Calculated properties

| crystal | symmetry | theory | result |
|---|---|---|---|
| ordered Nb3Al0.5Ga0.5 | Pm-3, no. 200 | PBEsol | volume of the unit cell 134.9 Å³; number of atoms in the cell 8 |
| Ba3P2Se8 | C2, no. 5 | r2SCAN | volume of the unit cell 779.7 Å³; number of formula units Z 2 |
| TaWS4 | P-6m2, no. 187 | rVV10 | volume of the unit cell (6 atoms) 116.1 Å³ |
| In4GaSb4As | I-4m2, no. 119 | MACE-MPA-0 (machine-learned potential) | volume of the unit cell 669.8 Å³; number of formula units Z 2 |
| lead indium niobate (Pb2InNbO6) | Amm2, no. 38 | MACE-MPA-0 (machine-learned potential) | volume of the unit cell (20 atoms) 303.6 Å³ |
| USbO5 | Pmma, no. 51 | PBE | volume of the unit cell 201.2 Å³; number of formula units Z 2 |
| LiZnSbO4 | Imma, no. 74 | r2SCAN | volume of the unit cell 306.9 Å³; number of atoms in the cell 28 |
| bismuth tetroxide (BiO2) | Pna21, no. 33 | r2SCAN | volume of the unit cell 355.7 Å³; number of atoms in the cell 24; volume per atom 14.82 Å³ |
| WSSe | P-3m1, no. 164 | rev-vdW-DF2 | volume of the unit cell (6 atoms) 115.3 Å³ |
| Tl5O2I | P21/m, no. 11 | r²SCAN+rVV10 | volume of the unit cell (Z = 2) 435.4 Å³ |
| CoNiCu | I4mm | r2SCAN | volume of the unit cell (6 atoms) 65.54 Å³ |
| Sn3SeS2 | C2/m, no. 12 | PET-MAD-S 1.6 (machine-learned potential) | volume of the unit cell (Z = 2) 307.6 Å³ |